First-principles data

Crystal, Symmetry, Method, Result
trigonal BaIn2LaSn2, P-3m1, r2SCAN, Sn 5p partial density of states at the Fermi level per eV per Sn atom 0.26
Ta3Mo2Pt, P4/mmm, r2SCAN, Ta 5d partial density of states at the Fermi level per eV per Ta atom 0.54; Mo 4d partial density of states at the Fermi level per eV per Mo atom 0.41; Pt 5d partial density of states at the Fermi level per eV per Pt atom 0.36
tetragonal Mo5Si2V, P-4m2, r2SCAN, V 3d partial density of states at the Fermi level per eV per V atom 0.78; Mo 4d partial density of states at the Fermi level per eV per Mo atom 0.52; Si 3p partial density of states at the Fermi level per eV per Si atom 0.12
monoclinic Ba2Bi4In2Sr, C2/m, r²SCAN+rVV10, Ba 5d partial density of states at the Fermi level per eV per Ba atom 0.12; Sr 4d partial density of states at the Fermi level per eV per Sr atom 0.094; In 5s partial density of states at the Fermi level per eV per In atom 0.14; In 5p partial density of states at the Fermi level per eV per In atom 0.11; Bi 6s partial density of states at the Fermi level per eV per Bi atom 0.020; Bi 6p partial density of states at the Fermi level per eV per Bi atom 0.19